Simulation summary

Within r2SCAN shifted to the HSE06 gap, SrPt(PO₄)₂ in C2/m is found to have a refractive index at 589 nm for light polarized at 21° to a of 1.85, a refractive index along the b axis at 589 nm of 1.90 and a principal index of refraction at λ = 589 nm with vibration direction 17° from c of 1.94. Cu2InAlSe3S in P1 was studied in r2SCAN shifted to the HSE06 gap, where its principal index of refraction at λ = 589 nm with vibration direction 21° from c equals 2.93, its refractive index at 589 nm for light polarized at 31° to a equals 2.95 and its refractive index at 589 nm for light polarized at 34° to b equals 2.97. CsNpCl₆ in R-3m was studied in r2SCAN+rVV10 shifted to the HSE06 gap, where its ordinary-ray index of refraction at a wavelength of 589 nm equals 1.86 and its refractive index at 589 nm for light polarized along c equals 1.85. Within r2SCAN+rVV10 shifted to the HSE06 gap, SiS in Cmc2₁ is found to have an index of refraction for a-polarized light (589 nm) of 2.68, a refractive index along the b axis at 589 nm of 2.53 and a refractive index at 589 nm for light polarized along c of 2.04. C₆H₇NO₃ in P2₁/m was studied in r2SCAN+rVV10 shifted to the HSE06 gap, where its refractive index along the b axis at 589 nm equals 1.50, its refractive index at 589 nm for light polarized at 27° to a equals 1.78 and its principal index of refraction at λ = 589 nm with vibration direction 25° from c equals 1.87. Within r2SCAN+rVV10 shifted to the HSE06 gap, Sr₅GeSb₂ in Pnma is found to have an index of refraction for a-polarized light (589 nm) of 3.93, a refractive index along the b axis at 589 nm of 3.60 and a refractive index at 589 nm for light polarized along c of 4.14. Within r2SCAN+rVV10 shifted to the HSE06 gap, Rb2ZnNp2S6 in C2/m is found to have a principal refractive index at 589 nm (axis nearly normal to the ab plane) of 2.13, a refractive index at 589 nm for light polarized at 31° to b of 2.42 and a refractive index at 589 nm for light polarized at 31° to a of 2.49. Sr2AgZnF8 in P-1 was studied in r2SCAN shifted to the HSE06 gap, where its refractive index at 589 nm for light polarized at 44° to b equals 1.48, its refractive index at 589 nm for light polarized at 45° to a equals 1.58 and its refractive index at 589 nm for light polarized at 46° to b equals 1.60. Within r2SCAN+U+rVV10 shifted to the HSE06 gap, Na₃In₃VCl₈ in R-3m is found to have an ordinary-ray index of refraction at a wavelength of 589 nm of 1.98 and a refractive index at 589 nm for light polarized along c of 2.00. Within r2SCAN+rVV10 shifted to the HSE06 gap, C₃H₅CdNO₂S in P2₁2₁2₁ is found to have an index of refraction for a-polarized light (589 nm) of 1.94, a refractive index along the b axis at 589 nm of 1.94 and a refractive index at 589 nm for light polarized along c of 1.86. Within r2SCAN+rVV10 shifted to the HSE06 gap, NbO₂Cl in Pnma is found to have an index of refraction for a-polarized light (589 nm) of 2.21, a refractive index along the b axis at 589 nm of 2.32 and a refractive index at 589 nm for light polarized along c of 2.41. Within r2SCAN shifted to the HSE06 gap, Sr₄Zr₃TiO₁₂ in P-1 is found to have a refractive index at 589 nm for light polarized at 30° to b of 2.07, a refractive index at 589 nm for light polarized at 44° to a of 2.08 and a refractive index at 589 nm for light polarized at 46° to a of 2.09.